Computed values

With r²SCAN, static, by perturbation theory, we obtain for NaZn(OH)3 (P42bc) a maximum static nonlinear optical coefficient d over all directions for parallel polarisations of 2.38 pm/V and a powder d_eff in the static limit of 0.98 pm/V.